DFT results

alpha-elemental tin (space group Fd3̄m, No. 227) (+2% uniaxial strain along [111]) was studied in PBE, where its electronic DOS in a window of about ±0.2 eV centered on the Fermi energy equals 0.083 states/eV per atom, its ΔE vs. the undeformed cell equals 2.583 meV atom⁻¹ and its tension-positive uniaxial stress equals 1.180 GPa.
Hg2 La1 (space group P6/mmm, No. 191) was studied in LDA, where its electronic DOS in a window of about ±0.2 eV centered on the Fermi energy equals 0.677 states/eV per atom and its average Fermi velocity equals 5.581 10⁵ m/s.
The (0001) surface of SnGe (space group R-3m) (14.4 Å film, hydrogen-capped) was studied in PBE (remark: doubtful), where its electronic DOS in a window of about ±0.2 eV centered on the Fermi energy equals 0.029 states/eV per atom.
Within LDA, Mo2 Nb1 Ta1 (space group Cmmm, No. 65) is found to have an electronic DOS in a window of about ±0.2 eV centered on the Fermi energy of 0.637 states/eV per atom and an average Fermi velocity of 6.596 10⁵ m/s.